tetragonal TmCuAs2 [P4/nmm, No. 129] was studied in r2SCAN meta-GGA, where its ε_2 at 0.5 eV excluding the intraband (Drude) term equals 24, its ε_2 at 0.75 eV excluding the intraband (Drude) term equals 21, its ε_2 at 1 eV excluding the intraband (Drude) term equals 12, its ε_2 at 1.25 eV excluding the intraband (Drude) term equals 11, its ε_2 at 1.5 eV excluding the intraband (Drude) term equals 11 and its ε_2 at 2 eV excluding the intraband (Drude) term equals 13.
orthorhombic Sc3ZnO [Cmcm, No. 63] was studied in r2SCAN meta-GGA, where its ε_2 at 0.5 eV excluding the intraband (Drude) term equals 66, its ε_2 at 0.75 eV excluding the intraband (Drude) term equals 39, its ε_2 at 1 eV excluding the intraband (Drude) term equals 26, its ε_2 at 1.25 eV excluding the intraband (Drude) term equals 20, its ε_2 at 1.5 eV excluding the intraband (Drude) term equals 16 and its ε_2 at 2 eV excluding the intraband (Drude) term equals 13.
tetragonal CrFe2GaC [P4/mmm, No. 123] was studied in r2SCAN meta-GGA, where its ε_2 at 3 eV excluding the intraband (Drude) term equals 13 and its ε_2 at 5 eV excluding the intraband (Drude) term equals 12.
Y3IrS2 [I4/mmm] was studied in r2SCAN meta-GGA, where its ε_2 at 0.5 eV excluding the intraband (Drude) term equals 30, its ε_2 at 0.75 eV excluding the intraband (Drude) term equals 14, its ε_2 at 1 eV excluding the intraband (Drude) term equals 7.7, its ε_2 at 1.25 eV excluding the intraband (Drude) term equals 4.1, its ε_2 at 1.5 eV excluding the intraband (Drude) term equals 2.4 and its ε_2 at 2 eV excluding the intraband (Drude) term equals 5.5.
DyNi10Si2 [P4/nmm] was studied in r2SCAN meta-GGA, where its ε_2 at 3 eV excluding the intraband (Drude) term equals 12 and its ε_2 at 5 eV excluding the intraband (Drude) term equals 5.8.
orthorhombic Y3Zn3Ga8 [Immm, No. 71] was studied in r2SCAN meta-GGA, where its ε_2 at 0.5 eV excluding the intraband (Drude) term equals 78, its ε_2 at 0.75 eV excluding the intraband (Drude) term equals 46, its ε_2 at 1 eV excluding the intraband (Drude) term equals 41, its ε_2 at 1.25 eV excluding the intraband (Drude) term equals 44, its ε_2 at 1.5 eV excluding the intraband (Drude) term equals 36 and its ε_2 at 2 eV excluding the intraband (Drude) term equals 28.
Within r2SCAN meta-GGA, rhombohedral SrPdZn2 [R-3m, No. 166] is found to have an ε_2 at 0.5 eV excluding the intraband (Drude) term of 37, an ε_2 at 0.75 eV excluding the intraband (Drude) term of 44, an ε_2 at 1 eV excluding the intraband (Drude) term of 21, an ε_2 at 1.25 eV excluding the intraband (Drude) term of 12, an ε_2 at 1.5 eV excluding the intraband (Drude) term of 11 and an ε_2 at 2 eV excluding the intraband (Drude) term of 6.2.
Zr3Co3Zn [Cmcm] was studied in r2SCAN meta-GGA, where its ε_2 at 3 eV excluding the intraband (Drude) term equals 16 and its ε_2 at 5 eV excluding the intraband (Drude) term equals 9.0.
Within r2SCAN meta-GGA, tetragonal LaScTaIr2 [I-4m2, No. 119] is found to have an ε_2 at 0.5 eV excluding the intraband (Drude) term of 76, an ε_2 at 0.75 eV excluding the intraband (Drude) term of 38, an ε_2 at 1 eV excluding the intraband (Drude) term of 28, an ε_2 at 1.25 eV excluding the intraband (Drude) term of 25, an ε_2 at 1.5 eV excluding the intraband (Drude) term of 24 and an ε_2 at 2 eV excluding the intraband (Drude) term of 22.
tetragonal TiRh2Pt [P4/mmm, No. 123] was studied in r2SCAN meta-GGA, where its ε_2 at 0.5 eV excluding the intraband (Drude) term equals 14, its ε_2 at 0.75 eV excluding the intraband (Drude) term equals 25, its ε_2 at 1 eV excluding the intraband (Drude) term equals 37, its ε_2 at 1.25 eV excluding the intraband (Drude) term equals 32, its ε_2 at 1.5 eV excluding the intraband (Drude) term equals 39 and its ε_2 at 2 eV excluding the intraband (Drude) term equals 44.
Sr2CuN [Cmcm] was studied in r2SCAN meta-GGA, where its ε_2 at 0.5 eV excluding the intraband (Drude) term equals 2.2, its ε_2 at 0.75 eV excluding the intraband (Drude) term equals 2.1, its ε_2 at 1 eV excluding the intraband (Drude) term equals 10, its ε_2 at 1.25 eV excluding the intraband (Drude) term equals 17, its ε_2 at 1.5 eV excluding the intraband (Drude) term equals 14 and its ε_2 at 2 eV excluding the intraband (Drude) term equals 11.
Within r2SCAN+rVV10, monoclinic Sc6Bi3Sb2Te [C2/m, No. 12] is found to have an ε_2 at 0.5 eV excluding the intraband (Drude) term of 4.3, an ε_2 at 0.75 eV excluding the intraband (Drude) term of 8.8, an ε_2 at 1 eV excluding the intraband (Drude) term of 12, an ε_2 at 1.25 eV excluding the intraband (Drude) term of 12, an ε_2 at 1.5 eV excluding the intraband (Drude) term of 13 and an ε_2 at 2 eV excluding the intraband (Drude) term of 14.
KLiAg2Cl6 [P1] was studied in r2SCAN+rVV10, where its ε_2 at 3 eV excluding the intraband (Drude) term equals 1.4 and its ε_2 at 5 eV excluding the intraband (Drude) term equals 0.17.
tetragonal Rh4ZnSi2 [P4/mmm, No. 123] was studied in r2SCAN meta-GGA, where its ε_2 at 3 eV excluding the intraband (Drude) term equals 11 and its ε_2 at 5 eV excluding the intraband (Drude) term equals 6.6.
Within r2SCAN meta-GGA, tetragonal La2PtGa10 [I4/mmm, No. 139] is found to have an ε_2 at 0.5 eV excluding the intraband (Drude) term of 96, an ε_2 at 0.75 eV excluding the intraband (Drude) term of 55, an ε_2 at 1 eV excluding the intraband (Drude) term of 36, an ε_2 at 1.25 eV excluding the intraband (Drude) term of 31, an ε_2 at 1.5 eV excluding the intraband (Drude) term of 31 and an ε_2 at 2 eV excluding the intraband (Drude) term of 29.
orthorhombic MgIr5Zn6 [Immm, No. 71] was studied in r2SCAN meta-GGA, where its ε_2 at 0.5 eV excluding the intraband (Drude) term equals 54, its ε_2 at 0.75 eV excluding the intraband (Drude) term equals 31, its ε_2 at 1 eV excluding the intraband (Drude) term equals 30, its ε_2 at 1.25 eV excluding the intraband (Drude) term equals 30, its ε_2 at 1.5 eV excluding the intraband (Drude) term equals 26 and its ε_2 at 2 eV excluding the intraband (Drude) term equals 22.
Within r2SCAN+rVV10, orthorhombic Ba3Pt [Cmcm, No. 63] is found to have an ε_2 at 0.5 eV excluding the intraband (Drude) term of 55, an ε_2 at 0.75 eV excluding the intraband (Drude) term of 37, an ε_2 at 1 eV excluding the intraband (Drude) term of 21, an ε_2 at 1.25 eV excluding the intraband (Drude) term of 19, an ε_2 at 1.5 eV excluding the intraband (Drude) term of 19 and an ε_2 at 2 eV excluding the intraband (Drude) term of 9.4.
Within r2SCAN meta-GGA, tetragonal Pt7Al2Sn [I4/mmm, No. 139] is found to have an ε_2 at 0.5 eV excluding the intraband (Drude) term of 41, an ε_2 at 0.75 eV excluding the intraband (Drude) term of 75, an ε_2 at 1 eV excluding the intraband (Drude) term of 49, an ε_2 at 1.25 eV excluding the intraband (Drude) term of 44, an ε_2 at 1.5 eV excluding the intraband (Drude) term of 45 and an ε_2 at 2 eV excluding the intraband (Drude) term of 24.
Within r2SCAN meta-GGA, orthorhombic MgCuSi [Imm2, No. 44] is found to have an ε_2 at 0.5 eV excluding the intraband (Drude) term of 14, an ε_2 at 0.75 eV excluding the intraband (Drude) term of 18, an ε_2 at 1 eV excluding the intraband (Drude) term of 15, an ε_2 at 1.25 eV excluding the intraband (Drude) term of 11, an ε_2 at 1.5 eV excluding the intraband (Drude) term of 15 and an ε_2 at 2 eV excluding the intraband (Drude) term of 22.
Within r2SCAN meta-GGA, monoclinic Pd8Ge2As [C2/m, No. 12] is found to have an ε_2 at 3 eV excluding the intraband (Drude) term of 12 and an ε_2 at 5 eV excluding the intraband (Drude) term of 6.5.
tetragonal YMg4Ga2 [P42/mnm, No. 136] was studied in r2SCAN meta-GGA, where its ε_2 at 0.5 eV excluding the intraband (Drude) term equals 71, its ε_2 at 0.75 eV excluding the intraband (Drude) term equals 47, its ε_2 at 1 eV excluding the intraband (Drude) term equals 34, its ε_2 at 1.25 eV excluding the intraband (Drude) term equals 29, its ε_2 at 1.5 eV excluding the intraband (Drude) term equals 32 and its ε_2 at 2 eV excluding the intraband (Drude) term equals 23.
Within r2SCAN meta-GGA, orthorhombic Ag5Zn6Ga [Immm, No. 71] is found to have an ε_2 at 0.5 eV excluding the intraband (Drude) term of 86, an ε_2 at 0.75 eV excluding the intraband (Drude) term of 57, an ε_2 at 1 eV excluding the intraband (Drude) term of 39, an ε_2 at 1.25 eV excluding the intraband (Drude) term of 27, an ε_2 at 1.5 eV excluding the intraband (Drude) term of 22 and an ε_2 at 2 eV excluding the intraband (Drude) term of 19.
tetragonal Y3HfRu4 [P4/mmm, No. 123] was studied in r2SCAN meta-GGA, where its ε_2 at 0.5 eV excluding the intraband (Drude) term equals 43, its ε_2 at 0.75 eV excluding the intraband (Drude) term equals 16, its ε_2 at 1 eV excluding the intraband (Drude) term equals 7.3, its ε_2 at 1.25 eV excluding the intraband (Drude) term equals 9.7, its ε_2 at 1.5 eV excluding the intraband (Drude) term equals 15 and its ε_2 at 2 eV excluding the intraband (Drude) term equals 14.
TiNi2Pd [P4/mmm] was studied in r2SCAN meta-GGA, where its ε_2 at 0.5 eV excluding the intraband (Drude) term equals 0.76, its ε_2 at 0.75 eV excluding the intraband (Drude) term equals 8.0, its ε_2 at 1 eV excluding the intraband (Drude) term equals 27, its ε_2 at 1.25 eV excluding the intraband (Drude) term equals 48, its ε_2 at 1.5 eV excluding the intraband (Drude) term equals 49 and its ε_2 at 2 eV excluding the intraband (Drude) term equals 43.
Within r2SCAN meta-GGA, tetragonal Mn6RhPt [P4/mmm, No. 123] is found to have an ε_2 at 3 eV excluding the intraband (Drude) term of 16 and an ε_2 at 5 eV excluding the intraband (Drude) term of 8.9.
tetragonal Ag2MgGaTe4 [I-4, No. 82] was studied in r2SCAN+rVV10, where its ε_2 at 3 eV excluding the intraband (Drude) term equals 2.7 and its ε_2 at 5 eV excluding the intraband (Drude) term equals 9.0.
Within r2SCAN meta-GGA, Sc4Ru3Ag [P4/mmm] is found to have an ε_2 at 3 eV excluding the intraband (Drude) term of 13 and an ε_2 at 5 eV excluding the intraband (Drude) term of 11.
half-Heusler LaPtBi [F-43m] was studied in r2SCAN+rVV10, where its ε_2 at 0.5 eV excluding the intraband (Drude) term equals 7.7, its ε_2 at 0.75 eV excluding the intraband (Drude) term equals 9.1, its ε_2 at 1 eV excluding the intraband (Drude) term equals 10, its ε_2 at 1.25 eV excluding the intraband (Drude) term equals 12, its ε_2 at 1.5 eV excluding the intraband (Drude) term equals 19 and its ε_2 at 2 eV excluding the intraband (Drude) term equals 29.
Within r2SCAN meta-GGA, GdB6 [Pm-3m] is found to have an ε_2 at 3 eV excluding the intraband (Drude) term of 4.5 and an ε_2 at 5 eV excluding the intraband (Drude) term of 8.2.
trigonal YGa2Ge2 [P-3m1, No. 164] was studied in r2SCAN meta-GGA, where its ε_2 at 0.5 eV excluding the intraband (Drude) term equals 22, its ε_2 at 0.75 eV excluding the intraband (Drude) term equals 17, its ε_2 at 1 eV excluding the intraband (Drude) term equals 20, its ε_2 at 1.25 eV excluding the intraband (Drude) term equals 26, its ε_2 at 1.5 eV excluding the intraband (Drude) term equals 26 and its ε_2 at 2 eV excluding the intraband (Drude) term equals 22.
Within r2SCAN meta-GGA, tetragonal ZnIn2Sn [P4/mmm, No. 123] is found to have an ε_2 at 3 eV excluding the intraband (Drude) term of 4.2 and an ε_2 at 5 eV excluding the intraband (Drude) term of 0.86.
Within r2SCAN meta-GGA, La6Ag5Ga [Immm] is found to have an ε_2 at 3 eV excluding the intraband (Drude) term of 8.2 and an ε_2 at 5 eV excluding the intraband (Drude) term of 6.2.